Computed values

zinc chloride [Ibam] was studied in HSE06+D3, where its volume of the conventional unit cell equals 307.9 Å³ and its number of atoms in the cell equals 12.
VIr2 [I41/amd] was studied in r2SCAN, where its conventional cell volume (Z = 8) equals 331.7 Å³.
Within PBE, SnSi3CGe3 [Cm] is found to have a unit-cell volume of 325.1 Å³ and a number of formula units Z of 2.
Within PBEsol, Ag2In2Te3S [C2] is found to have a cell volume of 486.5 Å³, a number of formula units Z of 2 and a volume per atom of 30.40 Å³.